| formula | symmetry | case | method | surface electron affinity [eV] |
|---|---|---|---|---|
| BiAsN(001) | Cm | N termination above N, from the bulk band edges | r²SCAN+rVV10 | 3.41 |